Calculated properties

compound	space group	case	method	median group velocity of heat-carrying phonons along the direction of highest thermal conductivity [km/s]	median phonon scattering time for heat-carrying modes in the direction of best heat conduction [ps]
Ge2STe	P21/m	temperature: 300 K	r2SCAN	1.3	3.1